| Formula | Space group | System | Method | Remark | Result | measured |
|---|---|---|---|---|---|---|
| LaRh6As4 | P-6m2 | - | DFT-r2SCAN | - | bare Drude plasma energy 2.76 eV; smallest principal value of unscreened ħω_p 2.63 eV; energy of the lowest-lying plasmon 18.07 eV; opaque-surface solar absorptance α_sol 48 %; visible light transmission (VLT) through a 10 nm film 19 %; spectral width of the hyperbolic regime 0.00 eV | - |
| indium(001) [I4/mmm]/BaAu2O4(100) [I41/a] | - | - | r²SCAN+rVV10 | - | shortest distance across the interface 2.20 Å; interface dipole potential 0.00 eV | - |
| orthorhombic LaIrGe2 (021) | Cmcm | - | DFT-r2SCAN | - | surface energy γ 1.28 J m⁻² | - |
| Pb3O4 | Pbam | +4.5% uniaxial strain along [010] | DFT-r2SCAN | - | lowest zone-center optical phonon frequency (negative if imaginary) 29.84 cm-1; average ε_∞ 5.820; directionally averaged long-wavelength refractive index 2.413 | unstrained Pb3O4 (P42/mbc): refractive index 2.4 (pigment, visible light) |
| Cs3K2PuF9 | P-3m1 | - | r²SCAN+U | - | formation energy relative to the convex hull 39 meV atom⁻¹; ρ 4.30 g/cm^3 | - |
| Bi12SiO20 | I23 | Bi vacancy | r²SCAN with HSE06 band edges | - | zero-phonon energy for electron capture at a centre of charge +1 2.27 eV; relaxation energy for electron capture in charge state +1 1.45 eV; average vibrational quantum for electron capture by a centre of charge +1 94 meV; classical electron capture barrier for charge state +1 0.11 eV | - |
| tetragonal Cs2SbOF5 | I4mm | - | DFT-PBEsol | doubtful | m_h* (harmonic average over directions) 3.222 m0 | - |
| tetragonal La2IrPt3Si4 | P-4m2 | - | DFT-r2SCAN | - | V_zz(La) 4.67 ×10²¹ V/m²; EFG asymmetry parameter η at the La site 0.30; absolute value of eQV_zz/h at the lanthanum nucleus 23.3 MHz; highest ν_NQR(La) 4.94 MHz | - |
| Sc3Ni2Si3 | Cmcm | - | DFT-r2SCAN | - | Si a-axis RMS displacement at 298 K 0.067 Å; root mean square displacement (RMSD) of Si along the crystallographic b axis at 298 K 0.080 Å; square root of the c-axis mean-square displacement (MSD) of Si at 298 K 0.073 Å | - |
| tetragonal BaRhSn3 | I4mm | - | DFT-r2SCAN | - | elastic tensor component C11 112 GPa; elastic tensor component C12 39.6 GPa; elastic tensor component C13 50.3 GPa; elastic tensor component C33 111 GPa; elastic tensor component C44 29.4 GPa; elastic tensor component C66 34.3 GPa | - |
| O3-LiVO2 | - | - | HSEsol | - | Θ_D 721 K | - |
| orthorhombic RbMgScO3 | Cmcm | - | DFT-r2SCAN | - | average electron effective mass 1.10 m0 | - |
| trigonal La2CCl2 | P-3m1 | - | r²SCAN+D3(BJ) | - | volume 26.1 Å3/atom | - |
| cubic Sc6Ir7Ga16 | Fm-3m | - | DFT-r2SCAN | - | mean Bader charge on scandium atoms 1.52 e; mean Bader charge on iridium atoms -1.66 e; mean Bader charge on gallium atoms 0.16 e | - |
| RhCo3Ni2Ga6 | I4/mmm | +3% biaxial strain in the (110) plane, other dimensions held | DFT-r2SCAN | - | total magnetic moment per atom 0.31 Bohr magnetons per atom | - |
| Sc3Ga5 | Cmcm | - | DFT-r2SCAN | - | colour parameter L* 78; CIELAB a* (+ red, − green) -1; b* (CIELAB color) 2; C* 2 | - |